Crystal, Space group, System, Theory, Phonon thermal conductivity (κph) [W/m-K], Lattice thermal conductivity without isotope scattering [W/m-K], Phonon thermal conductivity for a grain size of 100 nm [W/m-K], Thermal diffusivity α (lattice only) [mm²/s], Volumetric heat capacity at constant volume [MJ/(m³ K)], Mode-heat-capacity-weighted average anharmonic linewidth as a percentage of frequency
MoScO4, Pbcn, T = 600 K, r²SCAN+U, 3.6, 3.6, 3.1, 1.1, 3.32, 5.1
CdPb2TeO6, C2/c, T = 300 K, r2SCAN, 1.2, 1.2, 1.1, 0.51, 2.42, 5.8